Simulation summary

## cubic Mn₃AuN (Pm-3m, #221)
PBEsol results
remark: not the ground state
unit cell volume: 60.25 Å³
number of formula units Z: 1